Computed values

tetragonal KCaHF2 [P4/mmm]; r2SCAN; electron mass (in the ab plane): 0.70 m_e; electron mass (along c): 1.8 m_e
monoclinic HfZrTiS6 [Cm], nanosheet, 2 layers; HSE06+D3; cleavage energy: 0.27 J/m²
orthorhombic Cs2PdH3Cl [Amm2]; PET-MAD-S 1.6+D3(BJ) (machine-learned potential) (remark: doubtful: it relaxed to a cell whose proportions differ from the given one's by over 8%); formation energy: -0.72 eV per atom
trigonal Zr8Ga2C3N3 [P-3m1]; r2SCAN; field gradient Vzz (Ga): -16.3 ×10²¹ V/m²; field gradient's asymmetry (Ga): 0.00; quadrupole coupling size (Ga): 67.5 MHz; highest NQR line (Ga): 33.8 MHz
rhombohedral Ti2NbMo2 (10-14) surface [R-3m]; r2SCAN; surface energy: 2.50 J/m²
tetragonal CuGaRhO4 [P4122], at 300 K; r2SCAN; frequency below which heat is carried in 100 nm grains (50%): 69 cm-1; frequency below which heat is carried in 100 nm grains (90%): 189 cm-1
GaB3N4 [Pm]; RPA@r²SCAN; formation energy: -0.78 eV per atom
monoclinic HfZr2Ti3N6 [C2/m]; r²SCAN+rVV10; formation energy: -1.98 eV per atom